{"compound": "amorphous tin-germanium-tellurium (12 at.% Sn, 22 at.% Ge and 66 at.% Te)", "method": "r2SCAN+rVV10", "remark": "a learned potential made the glass; this method failed its lab check; its conductivities tend to be low", "thermal conductivity at 300 K from Allen-Feldman theory [W m⁻¹ K⁻¹]": 0.149, "Dth at 300 K [mm²/s]": 0.124}
{"compound": "amorphous Sn-Zn-Ge-Si-O (cation ratio Sn:Zn:Ge:Si = 45:23:21:11)", "method": "r2SCAN+rVV10", "remark": "a learned potential made the glass; this method failed its lab check; its conductivities tend to be low", "thermal conductivity at 300 K from Allen-Feldman theory [W m⁻¹ K⁻¹]": 0.673, "Dth at 300 K [mm²/s]": 0.288}